Simulation summary

## AlLa4SSbSe in P-1, No. 2
MACE-MPA-0 (machine-learned potential) results
unit cell volume: 487.4 Å³
number of formula units Z: 2

## AgNb2Te4 in P3m1, No. 156
vdW-DF3-opt2 results
unit cell volume: 181.1 Å³
number of formula units Z: 1

## La2O2S in I4/mmm
PBE results
unit cell volume: 199.7 Å³
number of formula units Z: 2

## Pt2AlGe in P21/c
r2SCAN results
unit cell volume (16 atoms): 255.7 Å³